[r²SCAN] Ba4CaIr3O12 [C2/m]: energy above hull = 2 meV/atom, cohesive energy = 5.39 eV/atom, states at Fermi level = 0.38 per eV per atom, unenhanced Sommerfeld coefficient = 17.8 mJ/(mol K²), density = 7.66 g/cm³, formation energy with spin-orbit coupling = -2.121 eV/atom
[r²SCAN] TaFe2Pd9 [P4/mmm]: energy above hull = 3 meV/atom, cohesive energy = 4.80 eV/atom, states at Fermi level = 0.26 per eV per atom, unenhanced Sommerfeld coefficient = 7.3 mJ/(mol K²), density = 11.77 g/cm³, formation energy with spin-orbit coupling = -0.280 eV/atom